Calculated properties

TiVSi4 (Amm2) by PET-OMat-S (machine-learned potential) → volume of the unit cell (Z = 2) 164.8 Å³, volume per atom 13.73 Å³
Ti₃WC₄ (R3̄m) by DFT (r2SCAN) → volume of the unit cell (hexagonal axes) 244.1 Å³, number of atoms in the cell 24
Zn₇S₆Se (Imm2) by DFT (r2SCAN) → volume of the unit cell (28 atoms) 559.3 Å³
Tl₂LiGaF₆ (Fm3̄m) by DFT (PBEsol) → volume of the unit cell (40 atoms) 548.3 Å³, volume per atom 13.71 Å³
PdAu₂ (R3̄m) by DFT (r2SCAN) → volume of the unit cell (hexagonal axes, 18 atoms) 299.7 Å³, volume per atom 16.65 Å³
Ta₂Nb₂W₄BC₃ (Cm) by r2SCAN+D3(BJ)-ATM → volume of the unit cell (Z = 2) 316.4 Å³
SrCaMgGa (F4̄3m) by DFT (PBEsol) → volume of the unit cell (16 atoms) 454.7 Å³
Cs₃SeO₄F (I4/mcm) by vdW-DF-cx → volume of the unit cell (Z = 4) 768.9 Å³
chalcopyrite magnesium silicon diphosphide by DFT (PBE) → volume of the unit cell 338.5 Å³, number of atoms in the cell 16, volume per atom 21.16 Å³
Ni3Sn2 (R-3m) by SevenNet-l3i5 (machine-learned potential) → volume of the unit cell (hexagonal axes) 469.5 Å³, number of formula units Z 6
Pb2TiSnO6 (Pmm2) by MACE-MPA-0 (machine-learned potential) → volume of the unit cell 135.9 Å³, number of formula units Z 1, volume per atom 13.59 Å³
Ti₂S (Pnnm) by DFT (r2SCAN) → volume of the unit cell (Z = 12) 525.6 Å³
In₃AlN₂P₂ (Pm) by DFT (PBEsol) → volume of the unit cell 164.7 Å³, number of formula units Z 1
WZnGa₂ (I4̄m2) by DFT (LDA) → volume of the unit cell (Z = 2) 113.0 Å³
rock-salt germanium(II) selenide by DFT (r2SCAN) → volume of the unit cell 177.3 Å³, number of atoms in the cell 8
RhAsSe (P2₁3) by DFT (PBEsol) → volume of the unit cell (12 atoms) 207.6 Å³
Ba2P2S6 (P21/c) by r2SCAN+rVV10 → volume of the unit cell (20 atoms) 510.2 Å³, volume per atom 25.51 Å³
CuTi₄Al₅ (P4/mmm) by EAM (force field) → volume of the unit cell 168.6 Å³, number of atoms in the cell 10, volume per atom 16.86 Å³
MgZnGeS₄ (I4̄) by optB88-vdW → volume of the unit cell 307.8 Å³, number of formula units Z 2
C₆H₁₁NO₂ (P1̄) by rVV10 (remark: doubtful: the cell isn't fully relaxed) → volume of the unit cell 305.1 Å³, number of formula units Z 2
titanium(II) selenide (P6̄m2) by GFN1-xTB (tight binding) → volume of the unit cell (2 atoms) 36.22 Å³, volume per atom 18.11 Å³
K₂MnCrCl₆ (I4/m) by r2SCAN+U+rVV10 → volume of the unit cell (Z = 2) 485.6 Å³
zirconium disulphide (Fm3̄m) by DFT (r2SCAN) → volume of the unit cell (Z = 4) 244.9 Å³
InAlSb2 (R3m) by DFT (r2SCAN) → volume of the unit cell (hexagonal axes, 24 atoms) 773.9 Å³